Calculated properties

Compound, Space group, Theory, Result
Cd4S3Se, "I4/mmm, no. 139", r2SCAN+SOC, conventional cell volume 335.1 Å³; number of atoms in the cell 16
Ba3Al4Ge2, "P-62m, no. 189", r²SCAN, conventional cell volume (Z = 1) 266.0 Å³
BiRhTe, P213, r2SCAN+rVV10, unit cell volume 279.4 Å³; number of formula units Z 4
U3Au3Sn4, "I-43d, no. 220", r²SCAN, cell volume 996.4 Å³; number of formula units Z 4; volume per atom 24.91 Å³
SnSi3O8, "C2/m, no. 12", SevenNet-0+D3(BJ) (machine-learned potential), conventional cell volume 214.1 Å³; number of formula units Z 2
Ni3PdTe8, "C2/m, no. 12", GGA-PBEsol, volume of the conventional unit cell (24 atoms) 535.9 Å³
PbSnTe2, "P4/mmm, no. 123", r2SCAN+rVV10, cell volume (Z = 1) 132.0 Å³
Ba2GaSb2, "Cmc21, no. 36", GGA-PBEsol, cell volume 737.1 Å³; number of atoms in the cell 20; volume per atom 36.85 Å³
TiS, "P63mc, no. 186", MACE-MPA-0 (machine-learned potential), cell volume V 76.10 Å³; number of formula units Z 2; volume per atom 19.03 Å³
Mg4La2NiAu, "Amm2, no. 38", r²SCAN, cell volume V 377.9 Å³; number of formula units Z 2
Ni2CrSe4, "P-42m, no. 111", r2SCAN+rVV10, conventional cell volume (Z = 1) 147.9 Å³
SrBi, "P4/mmm, no. 123", r2SCAN+rVV10, volume of the unit cell (2 atoms) 68.12 Å³
Ti2PtAl3, R-3m, GGA-PBEsol, unit cell volume (hexagonal axes) 277.5 Å³; number of formula units Z 3
Sc5Ga3N8, P4mm, r2SCAN+D3(BJ)-ATM, volume of the unit cell 170.4 Å³; number of formula units Z 1
Pt2Be, "I4/mmm, no. 139", GGA-PBEsol, cell volume 74.88 Å³; number of formula units Z 2
SrCaMgSe3, "C2/c, no. 15", r2SCAN+SOC, volume of the conventional unit cell 621.5 Å³; number of atoms in the cell 24
InAlB2N4, "P3m1, no. 156", PBE+D3(BJ), volume of the unit cell 85.71 Å³; number of formula units Z 1
BaSrC2O6, "P21/m, no. 11", GGA-PBEsol, cell volume V (20 atoms) 286.4 Å³
Hf4ZrC4N, "Imm2, no. 44", PET-MAD-S 1.6 (machine-learned potential), unit-cell volume 249.2 Å³; number of atoms in the cell 20
Na5Sr2N, "R-3m, no. 166", r²SCAN, "cell volume (hexagonal axes, Z = 3) 844.8 Å³"
Ag2CuPS4, "Aem2, no. 39", GGA-PBEsol, conventional cell volume 616.3 Å³; number of formula units Z 4
GaAlN2, "P3m1, no. 156", GGA-PBE, unit-cell volume (4 atoms) 45.09 Å³
Zr3Ti3GeSi2, P-62m, r²SCAN, conventional cell volume (Z = 1) 159.9 Å³; volume per atom 17.77 Å³
MgCdTe2, "I-42d, no. 122", r2SCAN+rVV10, cell volume V 544.3 Å³; number of formula units Z 4; volume per atom 34.02 Å³